First-principles data

KNaRu2O8 [C2/m, monoclinic] was studied in DFT-r2SCAN, where its energy above the convex hull equals 44 meV/atom, its cohesive energy of the solid equals 4.26 eV per atom, its total DOS at the Fermi energy equals 0.41 per eV per atom, its unrenormalised electronic heat capacity coefficient equals 11.5 mJ/(mol K²) and its mass density equals 3.44 g cm⁻³.

Within DFT-r2SCAN, SrAgAs [P21/m, monoclinic] is found to have an energy above the convex hull of 49 meV/atom, a cohesive energy of the solid of 3.39 eV per atom, a total DOS at the Fermi energy of 0.001 per eV per atom, an unrenormalised electronic heat capacity coefficient of 0.009 mJ/(mol K²) and a mass density of 6.28 g cm⁻³.

Ni2InS3 [Pc, monoclinic] was studied in DFT-r2SCAN, where its energy above the convex hull equals 68 meV/atom, its cohesive energy of the solid equals 3.94 eV per atom, its total DOS at the Fermi energy equals 0.19 per eV per atom, its unrenormalised electronic heat capacity coefficient equals 2.70 mJ/(mol K²) and its mass density equals 4.73 g cm⁻³.

Within DFT-r2SCAN, TaZn3 [Pm-3m, cubic] is found to have an energy above the convex hull of 14 meV/atom, a cohesive energy of the solid of 3.20 eV per atom, a total DOS at the Fermi energy of 0.29 per eV per atom, an unrenormalised electronic heat capacity coefficient of 2.72 mJ/(mol K²), a mass density of 10.66 g cm⁻³ and a ΔEf with SOC of -0.103 eV per atom.